First-principles data

Within HSE06+D3, triclinic GaBrI2 (P-1, No. 2) is found to have a cell volume V (Z = 2) of 341.6 Å³ and a volume per atom of 42.70 Å³. Within r2SCAN+rVV10, Zn2SiTe4 (I-42m) is found to have a cell volume V (Z = 2) of 416.9 Å³. monoclinic ZrTaWSi6 (P2, No. 3) was studied in GGA-PBEsol, where its cell volume V (9 atoms) equals 130.8 Å³. Within r²SCAN, YNbO2(TeO3)2 (Cmce) is found to have a cell volume V of 1341 Å³ and a number of formula units Z of 8. Within GGA-PBEsol, monoclinic SnSi4 (C2/m, No. 12) is found to have a cell volume V of 450.2 Å³ and a number of atoms in the cell of 20. orthorhombic Na3TbHfO5 (Fddd, No. 70) was studied in r²SCAN, where its cell volume V equals 2072 Å³ and its number of formula units Z equals 16. tetragonal HfTaV2Ge2 (P4mm, No. 99) was studied in LDA, where its cell volume V equals 90.82 Å³ and its number of formula units Z equals 1. Sr2HgO2Cl2 (C2/m) was studied in r²SCAN, where its cell volume V equals 309.3 Å³, its number of formula units Z equals 2 and its volume per atom equals 22.09 Å³. LuBa2Cu3O6 (P4/mmm) was studied in r²SCAN, where its cell volume V equals 174.9 Å³ and its number of atoms in the cell equals 12. orthorhombic TaPt2Ni (Pmmn, No. 59) was studied in rev-vdW-DF2, where its cell volume V (Z = 2) equals 116.7 Å³. Within r²SCAN, monoclinic V3Se4 (C2/m, No. 12) is found to have a cell volume V (14 atoms) of 271.6 Å³. Within HSEsol+SOC, tetragonal Cd4AgAl3 (P4/mmm, No. 123) is found to have a cell volume V of 151.4 Å³, a number of formula units Z of 1 and a volume per atom of 18.93 Å³. Within GGA-PBEsol, orthorhombic MgIrSn2 (Cmcm, No. 63) is found to have a cell volume V of 322.8 Å³ and a number of formula units Z of 4. Within optB86b-vdW, CaIrZn (Imma) is found to have a cell volume V (12 atoms) of 214.3 Å³ and a volume per atom of 17.85 Å³. Within r²SCAN, WPd3 (P4/mmm) is found to have a cell volume V of 60.33 Å³ and a number of formula units Z of 1. monoclinic Hg3NI3 (Pm, No. 6) was studied in SOGGA, where its cell volume V equals 208.4 Å³ and its number of formula units Z equals 1. In2CuO4 (I4/mmm) was studied in optB86b-vdW, where its cell volume V (Z = 2) equals 163.6 Å³ and its volume per atom equals 11.69 Å³. Within PET-MAD-S 1.6 (machine-learned potential), monoclinic Be2HgZnTeSe3 (Cm, No. 8) is found to have a cell volume V of 733.1 Å³ and a number of formula units Z of 4. tetragonal W2Cl7 (P4_2/mmc, No. 131) was studied in r2SCAN+U+rVV10, where its cell volume V (Z = 2) equals 490.3 Å³. Within r²SCAN, Sb3O4F (P2/c) is found to have a cell volume V of 263.8 Å³ and a number of atoms in the cell of 16. Within r²SCAN, cubic AlIn3As4 (P-43m, No. 215) is found to have a cell volume V of 215.4 Å³ and a number of atoms in the cell of 8. hexagonal Sc3Zr (P6_3/mmc, No. 194) was studied in r²SCAN, where its cell volume V (8 atoms) equals 194.3 Å³ and its volume per atom equals 24.29 Å³. Within GFN1-xTB (tight binding), tetragonal In5P2As3 (I-4m2, No. 119) is found to have a cell volume V of 548.8 Å³ and a number of atoms in the cell of 20. Within GGA-PBEsol, orthorhombic P2O3 (Fdd2, No. 43) is found to have a cell volume V of 721.3 Å³ and a number of atoms in the cell of 40. triclinic CdZnV2O6 (P-1, No. 2) was studied in r²SCAN, where its cell volume V equals 252.4 Å³ and its number of formula units Z equals 2. Within GGA-PBEsol, monoclinic In2Ga5P2Sb5 (Cm, No. 8) is found to have a cell volume V of 767.4 Å³, a number of formula units Z of 2 and a volume per atom of 27.41 Å³. hexagonal Nb2CSi (P6_3/mmc, No. 194) was studied in HSE12, where its cell volume V (8 atoms) equals 109.1 Å³. Within r2SCAN+SOC, orthorhombic ZrTa3Zn2 (Fmm2, No. 42) is found to have a cell volume V of 413.5 Å³ and a number of formula units Z of 4. Within LDA, monoclinic Ta3Nb2 (C2/m, No. 12) is found to have a cell volume V of 171.2 Å³ and a number of atoms in the cell of 10. Within r²SCAN, tetragonal Sc3HfCu2 (P4mm, No. 99) is found to have a cell volume V (6 atoms) of 115.8 Å³. CrB-type MnB was studied in r²SCAN, where its cell volume V equals 66.72 Å³ and its number of formula units Z equals 4. rhombohedral Hf2ZrB6 (R-3m, No. 166) was studied in PET-OMAD-S (machine-learned potential), where its cell volume V (hexagonal axes, 27 atoms) equals 266.4 Å³.